SrMgCu₂Zn (Imm2, #44) / DFT-r2SCAN / ρλ along the worst axis 14.0 ×10⁻¹⁶ Ω m²
Nb₆VCr (I4/mmm, #139) / DFT-r2SCAN / ρλ along the worst axis 12.4 ×10⁻¹⁶ Ω m² / spin polarization P of the electric current 9 %
LaPd₂Al₂ (I4/mmm, #139) / DFT-r2SCAN / ρλ along the worst axis 25.6 ×10⁻¹⁶ Ω m²
NiRhGe (Pnma, #62) / DFT-r2SCAN / ρλ along the worst axis 20.1 ×10⁻¹⁶ Ω m²
CaYNi2 (R3m) / r2SCAN+rVV10 / ρλ along the worst axis 23.8 ×10⁻¹⁶ Ω m² / spin polarization P of the electric current 16 %
Ba2SrTaO6 (C2/m) / DFT-r2SCAN / ρλ along the worst axis 69.0 ×10⁻¹⁶ Ω m² / spin polarization P of the electric current -100 %
NiRhIr (Imm2, #44) / DFT-r2SCAN / ρλ along the worst axis 6.46 ×10⁻¹⁶ Ω m²
SrLa2YIr (P4/mmm) / DFT-r2SCAN / ρλ along the worst axis 23.8 ×10⁻¹⁶ Ω m²